| Compound | Space group | Case | Method | Remark | Surface energy γ [J m⁻²] |
|---|---|---|---|---|---|
| Hg3SeTe2 | Imm2 | (010) surface, 13.6 Å film | DFT-LDA | doubtful: it includes the strain energy of another functional's geometry | 0.31 |
| (110)-oriented AcInO3 surface | Pnma, no. 62 | - | DFT (r2SCAN) | - | 1.39 |
| (100)-oriented Si3SbAs3 surface | C2/m, no. 12 | - | r2SCAN+D4 | - | 0.14 |
| (211)-oriented KIn2Bi3 surface | P-421m, no. 113 | - | r2SCAN+rVV10 | - | 0.45 |
| (010)-oriented Ca2IrO4 surface | Cmmm, no. 65 | half a plane of IrO2 termination above O | DFT (r2SCAN) | - | 1.15 |
| (001)-oriented LiMn2O4 surface | C2/m, no. 12 | half a plane of Mn termination above Li | r2SCAN+U | - | 1.17 |
| (0001)-oriented KAl3SnP4 surface | P3m1, no. 156 | - | r2SCAN+rVV10 | may be polar | 0.50 |
| (114)-oriented Ti3Ni13 surface | P4/mmm, no. 123 | - | DFT (PBEsol) | - | 2.43 |